{"compound": "alpha-thorium disilicide", "system": "(100)-oriented surface", "method": "r2SCAN meta-GGA", "remark": "on (100), next to Th", "dissociative adsorption barrier of gas-phase CH4 (r2SCAN) [eV]": 0.90, "r2SCAN E_act for CH4_ads dissociation [eV]": 1.06, "transition-state (TS) energy for CH4 splitting at the r2SCAN level [eV]": 0.90, "r2SCAN final-state (FS) energy of CH4 split into neighbouring adsorbates [eV]": -0.79}
{"compound": "rhombohedral Co2 Fe5", "space_group": "R-3m", "system": "(11-20)-oriented surface", "method": "r2SCAN meta-GGA", "remark": "on (11−20), C next to Fe, H to Co and Fe", "dissociative adsorption barrier of gas-phase CH4 (r2SCAN) [eV]": 0.913, "transition-state (TS) energy for CH4 splitting at the r2SCAN level [eV]": 0.91}